TiSnF6 [C2/c]; r²SCAN; principal EFG component Vzz at the Ti site: -5.29 ×10²¹ V/m²; EFG asymmetry parameter η at the Ti site: 0.61; magnitude of e²qQ/h at the Ti site: 31.6 MHz; frequency of the uppermost Ti NQR line: 6.51 MHz; principal EFG component Vzz at the Sn site: -11.9 ×10²¹ V/m²; EFG asymmetry parameter η at the Sn site: 0.10
Zn2MnF6 [R3]; r2SCAN+U; Zn 3d orbital occupancy per atom: 10; occupied Zn 3d band center relative to the valence band maximum: -4.66 eV; Mn 3d orbital occupancy per atom: 5.1; occupied Mn 3d band center relative to the valence band maximum: -1.65 eV; F 2p orbital occupancy per atom: 5.8; occupied F 2p band center relative to the valence band maximum: -4.33 eV